Calculated properties

r2SCAN meta-GGA predicts that SnPbInI7 [Cm] has a volume of 40.3 Å^3/atom.
r2SCAN meta-GGA predicts that La4Ag2ZnAl [R-3m] has a small-sphere absorption in water over the 400–700 nm range of 22 μm²/μm³ and a small-sphere absorption in water over the 700–1350 nm range of 6.0 μm²/μm³.
PET-OMAD-S+D3(BJ) (machine-learned potential) gives ZnCd2HgSe4 [Pmm2] a lowest ω_opt(Γ) (< 0 if imaginary) of 20.53 cm⁻¹, an average lattice thermal conductivity at 300 K of 1.265 W m-1 K-1 and an orientation-averaged phonon thermal conductivity at 300 K for isotopically pure material of 1.274 W m-1 K-1.
r2SCAN meta-GGA gives CuAgAl2 [P4/mmm] an elastic stiffness constant C11 of 155 GPa, an elastic stiffness constant C12 of 101 GPa, an elastic stiffness constant C13 of 89.3 GPa, an elastic stiffness constant C33 of 126 GPa, an elastic stiffness constant C44 of 3.3 GPa and an elastic stiffness constant C66 of 53.4 GPa.
r2SCAN meta-GGA predicts that cubic YbPd3 [#221] has an ε_1 at 633 nm of 5.4 and an optical dielectric constant (imaginary part, 633 nm) of 11.
r2SCAN meta-GGA predicts that BaCu2Zn [R3m] has an imaginary dielectric function ε_2 (interband only) at 3 eV of 5.5 and an imaginary dielectric function ε_2 (interband only) at 5 eV of 4.0.
r2SCAN+rVV10 gives monoclinic K2CeAg2Se4 [#12] a bulk/shear modulus ratio of 1.91, a v_l of 3.40 km/s, a transverse acoustic velocity of 1.89 km/s, a mean sound velocity v_m of 2.10 km/s, a characteristic Debye temperature Θ of 210 K and a lower limit of lattice thermal conductivity of 0.45 W m-1 K-1.
r2SCAN meta-GGA gives tetragonal lanthanum cobalt oxyphosphide [#129] a V_zz at the La nucleus of 0.69 ×10²¹ V/m², a quadrupole asymmetry parameter for lanthanum of 0.00, a La quadrupolar coupling constant C_Q (absolute value) of 3.42 MHz, a highest-frequency La NQR line of 0.733 MHz, a V_zz at the Co nucleus of -4.16 ×10²¹ V/m² and a quadrupole asymmetry parameter for cobalt of 0.00.
r2SCAN+U+rVV10 gives monoclinic Tl3TiBr6 [#14] a centroid of the occupied Br 4p PDOS (E_VBM = 0) of -2.41 eV.
r2SCAN meta-GGA gives tetragonal ordered AgIn0.5Ga0.5S2 [#82] (evaluated at temperature T = 300 K) a median phonon mean free path for heat conduction of 15 nm, a median group velocity of heat-carrying phonons of 1.6 km/s and a thermal-conductivity-weighted median phonon lifetime of 8.6 ps.
DFT (PBEsol) predicts that orthorhombic PbCdSn2Se4 [#47] (sheared by +2.25% between the [100] and [010] axes) has an energy relative to the unstrained structure of 0.520 meV/atom and a σ_shear of 0.304 GPa.
r2SCAN meta-GGA predicts that monoclinic CaPd3Sb2 [#12] has a V_zz at the Ca nucleus of 1.39 ×10²¹ V/m², a quadrupole asymmetry parameter for calcium of 0.47, a Ca quadrupolar coupling constant C_Q (absolute value) of 1.37 MHz and a highest-frequency Ca NQR line of 0.287 MHz.
r2SCAN meta-GGA predicts that Y3Ni2Zn [P4/mmm] has a g(E_F) of 0.69 per eV per atom.
r2SCAN meta-GGA gives tetragonal ordered LiMg0.5Cd0.5As [#115] (at the lattice parameters of Li2MgCdP2) a calculated E_g^dir of 1.732 eV.
r2SCAN meta-GGA gives orthorhombic Sr6Al2Sn [#71] a magnetization of 0.015 T and a DOS spin polarization at E_F of 50 %.
r2SCAN+rVV10 predicts that Y2In3SnTe6 [C2/m] has a formation enthalpy of -0.85 eV per atom.